r2SCAN meta-GGA predicts that Sr$_{4}$Cu$_{2}$O$_{7}$ (#14) (at 600 K) has a median free path (heat carriers) of 15 nm, a median speed (heat carriers) of 3.2 km/s and a median lifetime (heat carriers) of 4.1 ps.
r2SCAN meta-GGA predicts that Ni$_{3}$Ir (#25) has a mean Bader basin volume (Ni) of 10.4 Å³ and a mean Bader basin volume (Ir) of 15.6 Å³.